| Crystal | Space group | Functional | ΔHf [eV per atom] |
|---|---|---|---|
| orthorhombic HfBr2I2 | Cmmm, orthorhombic | r2SCAN+D3(BJ) | -1.53 |
| In5P4As | R3m | PET-OMat-S (machine-learned potential) | -0.23 |